First-principles data

Q: What does GGA-PBEsol give for Hg4SeS3 [P-43m, No. 215]?
A: The volume of the conventional unit cell is 210.4 Å³ and the number of formula units Z is 1.

Task: estimate the r2SCAN+rVV10 result for Li3Ba2SrBi3 [P63/mcm, No. 193].
Answer: volume of the conventional unit cell 571.5 Å³ and number of atoms in the cell 18